DFT results

hexagonal Ba2CuPdSb2 (P-6m2, no. 187) by r2SCAN → volume of the conventional unit cell (Z = 1) 178.8 Å³, volume per atom 29.80 Å³
Cu2NiGeTe4 (I-42m) by r2SCAN+rVV10 → volume of the unit cell 405.8 Å³, number of formula units Z 2
alpha-Zr by PBE → unit cell volume 46.66 Å³, number of atoms in the cell 2
rhombohedral Cu3Pd3Pt (R-3, no. 148) by r2SCAN → unit cell volume (hexagonal axes) 571.2 Å³, number of formula units Z 6
rhombohedral KScSe2 (R3m, no. 160) by optB88-vdW → unit cell volume (hexagonal axes) 344.0 Å³, number of formula units Z 3
monoclinic CdI6Zn2 (Pc, no. 7) by r2SCAN+rVV10 → unit cell volume (36 atoms) 1528 Å³
tetragonal Cd8Ge3HfP16Sn4 (I-4, no. 82) by r2SCANh → unit cell volume (Z = 2) 1549 Å³
tetragonal MnNa3O4 (I-42m, no. 121) by r2SCAN → volume of the conventional unit cell 214.5 Å³, number of atoms in the cell 16
monoclinic P2W (C2/m, no. 12) by PBEsol → cell volume V 173.0 Å³, number of formula units Z 4, volume per atom 14.42 Å³
CdGeP2 chalcopyrite by LDA → unit cell volume (Z = 4) 348.0 Å³, volume per atom 21.75 Å³
tetragonal CaK2O12P4 (I-4, no. 82) by r2SCAN → volume of the unit cell (Z = 2) 545.7 Å³
NdB4 (P4/mbm) by HSE06+D3 → unit-cell volume 207.4 Å³, number of atoms in the cell 20
triclinic B40Be9 (P1, no. 1) by r2SCAN → unit cell volume 361.6 Å³, number of formula units Z 1, volume per atom 7.380 Å³
Sr2ZrBiO6 (P21/c) by r2SCAN → cell volume (Z = 2) 295.2 Å³, volume per atom 14.76 Å³
orthorhombic As2In5Sb3 (Imm2, no. 44) by BEEF-vdW → volume of the conventional unit cell (20 atoms) 688.4 Å³
tetragonal AlCoIrTa (P4mm, no. 99) by r2SCAN → unit-cell volume 54.55 Å³, number of atoms in the cell 4
hexagonal Si2Sn (P6/mmm, no. 191) by GFN1-xTB (tight binding) (remark: doubtful: it relaxed to a cell whose proportions differ from the given one's by over 8%) → unit cell volume (Z = 1) 51.25 Å³
orthorhombic Mg2MnPd3Te3 (Imm2, no. 44) by r2SCAN → cell volume V 383.0 Å³, number of formula units Z 2, volume per atom 21.28 Å³
rhombohedral GeLa2Te (R-3m, no. 166) by HSE06 → unit-cell volume (hexagonal axes) 392.6 Å³, number of formula units Z 3
trigonal Co10Fe3Pd (P3m1, no. 156) by PBEsol → unit cell volume 152.7 Å³, number of formula units Z 1
monoclinic GeO3Zn (C2/c, no. 15) by HSEsol → unit cell volume 437.6 Å³, number of atoms in the cell 40
tetragonal Mn2NbTi3 (P4/mmm, no. 123) by r2SCAN → unit cell volume (Z = 1) 88.80 Å³, volume per atom 14.80 Å³
hexagonal C2Ta3 (P63/mmc, no. 194) by PBE → unit cell volume 134.1 Å³, number of atoms in the cell 10
tetragonal AlLiO4Ti (P4122, no. 91) by r2SCAN → unit cell volume 272.7 Å³, number of formula units Z 4
hexagonal Na6S4Zn (P63mc, no. 186) by PBEsol → unit cell volume (Z = 2) 467.4 Å³
orthorhombic GaLiPo2 (Pna21, no. 33) by r2SCAN+rVV10 → cell volume (16 atoms) 520.0 Å³, volume per atom 32.50 Å³
orthorhombic AuBaMg2Pt (Fmm2, no. 42) by HSE06 → cell volume V (Z = 4) 484.2 Å³
hexagonal AsCo3Mn3P2 (P-62m, no. 189) by PBE → unit-cell volume (Z = 1) 106.9 Å³
tetragonal AgIn2PSe2 (I-4m2, no. 119) by LDA → unit cell volume 308.7 Å³, number of formula units Z 2
tetragonal La2RuSe (P4/mmm, no. 123) by r2SCAN+SOC → volume of the unit cell (4 atoms) 107.7 Å³
tetragonal InIr5Ti4 (P4/mmm, no. 123) by r2SCAN → volume of the conventional unit cell (10 atoms) 153.6 Å³, volume per atom 15.36 Å³
rhombohedral MgO8Pd4 (R-3m, no. 166) by PBEsol → volume of the conventional unit cell (hexagonal axes) 483.2 Å³, number of formula units Z 3, volume per atom 12.39 Å³